Calculated properties

Crystal & Functional & Remark & Result \\
\hline
proustite Ag₃AsS₃ (11-20) on top of trigonal CaCd₂P₂ (10-11) & r2SCAN+rVV10 with HSE06 band edges & - & valence offset (film less substrate) -0.23 eV; conduction offset (film less substrate) -0.07 eV \\
tetragonal NbO₂ (100) on top of cubic C (110) & r2SCAN+rVV10 with HSE06 band edges & - & valence offset (film less substrate) -0.84 eV; conduction offset (film less substrate) -4.63 eV \\
monoclinic SrGa₄O₇ (100) on top of cubic CrN (100) & r2SCAN+rVV10 with HSE06 band edges & - & valence offset (film less substrate) -3.37 eV; conduction offset (film less substrate) -0.62 eV \\
cubic AlSb (100) on top of chalcopyrite CuInTe₂ (001), fit 3 & r2SCAN+rVV10 & not checked against measurements & valence offset (film less substrate) -0.59 eV; conduction offset (film less substrate) 0.37 eV \\
cubic MgSe₂ (110) on top of hexagonal MoTe₂ (0001) & r2SCAN+rVV10 with HSE06 band edges & - & valence offset (film less substrate) -0.714 eV; conduction offset (film less substrate) 0.743 eV \\
P-3m1 PtS2(0001) on P-6m2 InSe(0001) & r2SCAN+rVV10 with HSE06 band edges & - & valence offset (film less substrate) -0.22 eV; conduction offset (film less substrate) -0.12 eV \\
orthorhombic BaSi₂O₅ (100) on top of cubic BP (110) & r2SCAN+rVV10 with HSE06 band edges & - & valence offset (film less substrate) -0.67 eV; conduction offset (film less substrate) 4.06 eV \\
P3121 Se(10-10) on Cmc21 Si2N2O(110), fit 3 & r2SCAN+rVV10 with HSE06 band edges & - & valence offset (film less substrate) 1.31 eV; conduction offset (film less substrate) -3.77 eV \\
cubic BN (100) on top of cubic Ge (100) & r2SCAN+rVV10 with HSE06 band edges & - & valence offset (film less substrate) -3.69 eV; conduction offset (film less substrate) 1.43 eV \\
cubic InP (100) on top of tetragonal BaCu₂O₂ (001) & r2SCAN+rVV10 with HSE06 band edges & - & valence offset (film less substrate) 0.98 eV; conduction offset (film less substrate) -0.23 eV \\
orthorhombic BiF₃ (101) on top of rhombohedral KLuS₂ (0001) & r2SCAN+rVV10 with HSE06 band edges & - & valence offset (film less substrate) -2.38 eV \\
monoclinic Mg₃P₂O₈ (011) on top of tetragonal CuGaS₂ (110) & r2SCAN+rVV10 with HSE06 band edges & - & valence offset (film less substrate) -3.58 eV; conduction offset (film less substrate) 1.48 eV \\